Zr5Bi2As [I4/mcm] (no spin) was studied in r2SCAN+rVV10, where its calculated band gap equals 0.0 eV.
In experiments on (In0.25Ga0.75)2O3 (alloy), the band gap is 4.55 eV (film). Within LDA, Ga3InO6 [Cm, #8] is found to have a calculated band gap of 1.6 eV.
Sn3Pb4Se7 [R3m, #160] was studied in vdW-DF-C09 (remark: doubtful: the gap is so narrow that the bands may be crossed or inverted), where its calculated band gap equals 0.0 eV.
Within HSE06, copper molybdate [P21/c, #14] is found to have a calculated band gap of 3.8 eV.
Ga2Zn2O5 [R3m, #160] (same cell size and shape as Cd2Ga2O5) was studied in HSE12, where its calculated band gap equals 2.8 eV.
LuH2Br [R-3m] was studied in HSE06+D3(BJ), where its calculated band gap equals 2.3 eV.
CuMo3 [P2/m, #10] (same cell size and shape as Mo3Ag) was studied in HSE12s, where its calculated band gap equals 0.0 eV.
Sr8Bi5Sb [I-4] was studied in HSE06, where its calculated band gap equals 0.0 eV.
In the lab, unstrained SiSe2 (phase not stated) shows a band gap of 2.4 eV. SiSe2 [I-42d] (+1.2% biaxial strain in the (001) plane) was studied in HSE03, where its calculated band gap equals 3.2 eV.
Hg3MgSe4 [P-43m, #215] was studied in GW (G0W0@HSE06), where its calculated band gap equals 1.1 eV.
Ga7InSr2 [P-4m2, #115] was studied in r²SCAN, where its calculated band gap equals 0.0 eV.
Within PBEsol, NiFeMn2 [Cmmm, #65] (remark: doubtful) is found to have a calculated band gap of 0.0 eV.